DFT results

orthorhombic K2BC3F (Pmm2) | G₀W₀@r2SCAN, with spin-orbit coupling where it matters, averaged at 300 K, over all directions | ⟨me*⟩ (G₀W₀) 0.42 m0